Computed values

crystal	space group	functional	m*h,cond (HSE06 bands) [m_0]
Cu2BaO2	I41/amd, tetragonal	a thermal average over PBEsol's bands (fitted to HSE06's, with spin-orbit coupling)	1.521